- CrS2 in R3m: r2SCAN+rVV10 phonon free energy Fph(50 K) 53 meV atom⁻¹, phonon free energy Fph(100 K) 52 meV atom⁻¹, phonon free energy Fph(200 K) 42 meV atom⁻¹, phonon free energy Fph(298 K) 25 meV atom⁻¹, phonon free energy Fph(600 K) -69 meV atom⁻¹, phonon free energy Fph(1000 K) -251 meV atom⁻¹
- SmKTe2 in R-3m: r2SCAN+rVV10 phonon free energy Fph(50 K) 17 meV atom⁻¹, phonon free energy Fph(100 K) 10 meV atom⁻¹, phonon free energy Fph(200 K) -20 meV atom⁻¹, phonon free energy Fph(298 K) -61 meV atom⁻¹, phonon free energy Fph(600 K) -233 meV atom⁻¹, phonon free energy Fph(1000 K) -520 meV atom⁻¹
- CsAcMo2O8 in P-3m1: r²SCAN phonon free energy Fph(50 K) 59 meV atom⁻¹, phonon free energy Fph(100 K) 54 meV atom⁻¹, phonon free energy Fph(200 K) 34 meV atom⁻¹, phonon free energy Fph(298 K) 6 meV atom⁻¹, phonon free energy Fph(600 K) -116 meV atom⁻¹, phonon free energy Fph(1000 K) -333 meV atom⁻¹
- Sn5Se7 in C2/m: r2SCAN+rVV10 phonon free energy Fph(50 K) 19 meV atom⁻¹, phonon free energy Fph(100 K) 12 meV atom⁻¹, phonon free energy Fph(200 K) -16 meV atom⁻¹, phonon free energy Fph(298 K) -56 meV atom⁻¹, phonon free energy Fph(600 K) -223 meV atom⁻¹, phonon free energy Fph(1000 K) -505 meV atom⁻¹
- hexagonal K2SiF6 in P6_3mc: r²SCAN phonon free energy Fph(50 K) 59 meV atom⁻¹, phonon free energy Fph(100 K) 56 meV atom⁻¹, phonon free energy Fph(200 K) 42 meV atom⁻¹, phonon free energy Fph(298 K) 21 meV atom⁻¹, phonon free energy Fph(600 K) -83 meV atom⁻¹, phonon free energy Fph(1000 K) -276 meV atom⁻¹